Within HSE06+BSE, CdSiCl6 in R-3 is found to have a binding energy of the lowest zero-momentum exciton of 0.615 eV and a n_BSE(589 nm) of 2.109.
Within PBEsol, Hf3SnN in Cmcm is found to have an elastic shear modulus of 59 GPa and a Young's modulus E of 156 GPa.
Ba2CuMgV2F14 in C2/c was studied in r²SCAN+U, where its minimum vanadium–fluorine bond distance d_min equals 1.89 Å, its minimum copper–fluorine bond distance d_min equals 1.92 Å, its minimum magnesium–fluorine bond distance d_min equals 2.07 Å and its minimum barium–fluorine bond distance d_min equals 2.64 Å.
Cr2ReO6 in P42/mnm was studied in r²SCAN+U, where its net magnetic moment μ equals 0.78 μB/atom.
Within HSE06 with spin–orbit coupling, CB electrons in PtSnTe in Pca21 is found to have a maximum power factor per unit relaxation time (PF/τ) for Seebeck magnitudes ≥ 100 μV/K at 300 K of 3.8 ×10¹⁰ W/(m K² s), a maximum power factor per unit relaxation time (PF/τ) for Seebeck magnitudes ≥ 100 μV/K at 600 K of 20 ×10¹⁰ W/(m K² s) and a maximum power factor per unit relaxation time (PF/τ) for Seebeck magnitudes ≥ 100 μV/K at 900 K of 46 ×10¹⁰ W/(m K² s).
Within r²SCAN with spin–orbit coupling, o-SiP is found to have a valence-band spin splitting Δ_v of 1 meV and a conduction-electron spin splitting of 1 meV.
Within PBEsol, ScAuIn5 in P4/mmm (-2% uniaxial strain along [001]) is found to have a theoretical bandgap of 0.00 eV.
Within r²SCAN, Sr3Mg2In3 in Cmcm is found to have a CIELAB lightness L* of 82, a CIELAB a* of 1, a b* value of 12 and a C* of 12.
Within ωB97X, CsKMg2As2 in P4mm is found to have a V/N of 29.8 Å^3/atom.
Within r²SCAN, NbMoAl6 in P4/mmm is found to have a net magnetic moment μ of 0.00 μB/atom.
amorphous Si59B25Ba16 oxynitride with 55% N was studied in r²SCAN+rVV10 (remark: a learned potential made the glass), where its average nearest-neighbor bond length equals 1.997 Å and its ΔE_form equals -1.857 eV per atom.
Within PBEsol+DMFT, beta-MnO2 in P42/mnm is found to have a maximum long-time d-shell magnetic moment in the paramagnetic phase of 2.897 μ_B and a largest equal-time local magnetic moment of any d shell of 3.102 μ_B.